First-principles data

Within r2SCAN, Cs3PrP2O8 [P-3m1] is found to have a cell volume V (14 atoms) of 262.1 Å³.

Ni2GeSi [Pmn2_1] was studied in PBE, where its cell volume V equals 103.8 Å³, its number of formula units Z equals 2 and its volume per atom equals 12.97 Å³.

Al3ZnNi4 [P4/mmm] was studied in PET-OMat-S (machine-learned potential), where its cell volume V equals 96.13 Å³ and its number of atoms in the cell equals 8.

Within r2SCAN+SOC, TiHf3O8 [I-42m] is found to have a cell volume V of 261.3 Å³ and a number of formula units Z of 2.